| crystal | symmetry | theory | magnetic moment per atom [μB/atom] |
|---|---|---|---|
| ZrTiO4 | No. 119 | r2SCAN | 0.00 |